Calculated properties

orthorhombic LiCaAs in Pnma was studied in r²SCAN, where its atomic volume equals 20 Å^3/atom.